Within r2SCAN meta-GGA, Rb₂TiF₆ (rubidium hexafluorotitanate) (space group P6₃mc, hexagonal) is found to have an upper limit of the energy barrier to polarisation reversal of 462 meV/atom, a polar well depth ΔE per atom (upper bound) of 39.1 meV/atom, an upper limit on the intrinsic ferroelectric switching field E_sw of 144 MV/cm and an excess energy of the non-polar reference phase over the polar crystal of 462 meV/atom.
Within r2SCAN meta-GGA, NaGe2N3 (space group Cmc21) is found to have an upper limit of the energy barrier to polarisation reversal of 296 meV/atom, a polar well depth ΔE per atom (upper bound) of 296 meV/atom and an excess energy of the non-polar reference phase over the polar crystal of 296 meV/atom.